Simulation summary

Compound, Space group, Case, Theory, Remark, Result, measured
trigonal B₂Al₄AsSb₅, P3m1, shear strain of +2.25% between the [0001] and [11̄00] directions, PET-OMAD-S (machine-learned potential), -, lowest Γ-point phonon frequency excluding acoustic modes (imaginary reported as negative) 29.58 1/cm, -
trigonal Ag₂In₂Sb, P3̄m1, -, BEEF-vdW, doubtful: it relaxed to a cell whose proportions differ from the given one's by over 8%, lowest Γ-point phonon frequency excluding acoustic modes (imaginary reported as negative) 45.31 1/cm, -
cubic NbOsSb, F4̄3m, -, PBEsol, -, lowest Γ-point phonon frequency excluding acoustic modes (imaginary reported as negative) 190.5 1/cm; average κL at 300 K 24.60 W/(m·K); average κL at 300 K (isotopically pure) 24.95 W/(m·K), -
tetragonal Ca₄PSbO, I4mm, -, SevenNet-0 (machine-learned potential), -, lowest Γ-point phonon frequency excluding acoustic modes (imaginary reported as negative) 58.50 1/cm, -
GeSi5C5Sn, P3m1, "+1.6% biaxial strain in the (0001) plane, other dimensions held", PBEsol, -, lowest Γ-point phonon frequency excluding acoustic modes (imaginary reported as negative) 69.73 1/cm, -
tetragonal Mg₂SSe, I4̄2d, -2% biaxial strain parallel to (001), r²SCAN, -, "lowest Γ-point phonon frequency excluding acoustic modes (imaginary reported as negative) 92.22 1/cm; average κL at 300 K 14.04 W/(m·K); κL perpendicular to c at 300 K 13.87 W/(m·K); κL,c(300 K) 14.39 W/(m·K); average κL at 300 K (isotopically pure) 14.78 W/(m·K)", -
monoclinic Ca₂Sn₃O₈, C2/m, -, PBEsol, -, lowest Γ-point phonon frequency excluding acoustic modes (imaginary reported as negative) 116.3 1/cm; average high-frequency dielectric constant 3.758; long-wavelength index of refraction (isotropic average) 1.938, -
monoclinic Sn₂SiGe₃, Cm, -, r²SCAN, -, lowest Γ-point phonon frequency excluding acoustic modes (imaginary reported as negative) 65.66 1/cm, -
rhombohedral LiAgPb₂I₆, R3, -, r²SCAN, -, lowest Γ-point phonon frequency excluding acoustic modes (imaginary reported as negative) 30.47 1/cm; average high-frequency dielectric constant 5.503; long-wavelength index of refraction (isotropic average) 2.346, -
MgCdSSe, Pmm2, +1.6% biaxial strain in the (010) plane, r²SCAN, -, lowest Γ-point phonon frequency excluding acoustic modes (imaginary reported as negative) 67.05 1/cm; average κL at 300 K 9.789 W/(m·K); average κL at 300 K (isotopically pure) 10.19 W/(m·K), -
cubic MnAlTe, F4̄3m, with the lattice vectors of MnRhTe, MACE-MPA-0 (machine-learned potential), -, lowest Γ-point phonon frequency excluding acoustic modes (imaginary reported as negative) 100.1 1/cm, -
cubic titanium trialuminide, -, "-3% uniaxial deformation along [110], cell otherwise fixed", PET-MAD-S 1.6 (machine-learned potential), -, lowest Γ-point phonon frequency excluding acoustic modes (imaginary reported as negative) 282.3 1/cm, -
tetragonal beryllium oxide (BeO), P4₂/mnm, +4.5% biaxial strain parallel to (110), PBEsol, -, lowest Γ-point phonon frequency excluding acoustic modes (imaginary reported as negative) 194.2 1/cm; average high-frequency dielectric constant 3.087; long-wavelength index of refraction (isotropic average) 1.757, "unstrained BeO (P63mc): electronic permittivity = 2.9 (square of refractive index); unstrained BeO (bromellite (wurtzite type), P63mc): refractive index = 1.719 (at 589 nm)"
D022 VPt₃, I4/mmm, -, HSE06, -, lowest Γ-point phonon frequency excluding acoustic modes (imaginary reported as negative) 88.48 1/cm, -
cubic MgPtPdSn, F4̄3m, -, SevenNet-l3i5 (machine-learned potential), -, lowest Γ-point phonon frequency excluding acoustic modes (imaginary reported as negative) 78.29 1/cm, -
tetragonal LaFeGe₃, I4mm, -, r²SCAN, -, lowest Γ-point phonon frequency excluding acoustic modes (imaginary reported as negative) 98.79 1/cm, -
Sn6Si3Ge, R3m, at 3 GPa, PET-OMAD-S (machine-learned potential), -, lowest Γ-point phonon frequency excluding acoustic modes (imaginary reported as negative) 18.83 1/cm, -
orthorhombic PdP₂O₆, Pmna, -1.5% uniaxial strain parallel to [100], MACE-MPA-0 (machine-learned potential), -, lowest Γ-point phonon frequency excluding acoustic modes (imaginary reported as negative) 46.29 1/cm, -
trigonal Nb₃Co₂Cu, P3̄m1, -, PBEsol, -, lowest Γ-point phonon frequency excluding acoustic modes (imaginary reported as negative) 113.6 1/cm, -
triclinic SbSe₂S₃F, P1, -, r2SCAN+D3(BJ), -, lowest Γ-point phonon frequency excluding acoustic modes (imaginary reported as negative) 33.15 1/cm, -
orthorhombic Zr₄TiVN₆, Amm2, -, PET-OMat-S (machine-learned potential), -, lowest Γ-point phonon frequency excluding acoustic modes (imaginary reported as negative) 108.1 1/cm, -
trigonal Mg₃STe₂, P3̄m1, "(101̄0) plane strained biaxially by +2%, remaining dimensions unchanged", HSE06, -, lowest Γ-point phonon frequency excluding acoustic modes (imaginary reported as negative) 36.68 1/cm, -
LaZrZn2Sb2, P-3m1, -, SevenNet-0 (machine-learned potential), -, lowest Γ-point phonon frequency excluding acoustic modes (imaginary reported as negative) 61.97 1/cm, -
tetragonal Ca₂In₂O₅, I4̄2m, -, r²SCAN, -, lowest Γ-point phonon frequency excluding acoustic modes (imaginary reported as negative) 153.8 1/cm; average high-frequency dielectric constant 3.954; long-wavelength index of refraction (isotropic average) 1.989; optical birefringence (extraordinary minus ordinary) 0.062, -
triclinic C₁₀H₁₂N₂O₈S₂, P1̄, pressure: 1.5 GPa, r2SCAN+D3(BJ), -, lowest Γ-point phonon frequency excluding acoustic modes (imaginary reported as negative) 65.49 1/cm, -
tetragonal Cd₄SSe₂Te, P4/mmm, -, SevenNet-l3i5 (machine-learned potential), -, lowest Γ-point phonon frequency excluding acoustic modes (imaginary reported as negative) -60.28 1/cm, -
PdCuAl2, P4/mmm, on the lattice of PdCuZn2, PBEsol, -, lowest Γ-point phonon frequency excluding acoustic modes (imaginary reported as negative) 110.2 1/cm, -
trigonal CdZn₃S₃Te, P3m1, pressure: 0.5 GPa, Stillinger-Weber (force field), -, lowest Γ-point phonon frequency excluding acoustic modes (imaginary reported as negative) 57.64 1/cm, -
orthorhombic AgHS, Aem2, +0.75% biaxial strain parallel to (100), PET-OMat-S+D3(BJ) (machine-learned potential), -, lowest Γ-point phonon frequency excluding acoustic modes (imaginary reported as negative) 40.88 1/cm, -
Mo2SSe2Te, Pm, "+2% biaxial strain in the (001) plane, other dimensions held", HSE06+D3, -, lowest Γ-point phonon frequency excluding acoustic modes (imaginary reported as negative) 104.0 1/cm, -
rhombohedral TiW₄, R3̄m, -, r²SCAN, -, lowest Γ-point phonon frequency excluding acoustic modes (imaginary reported as negative) 159.6 1/cm, -
monoclinic Ca₂Cu₄Te₃Se, Cm, -, SevenNet-l3i5+D3(BJ) (machine-learned potential), -, lowest Γ-point phonon frequency excluding acoustic modes (imaginary reported as negative) 17.96 1/cm, -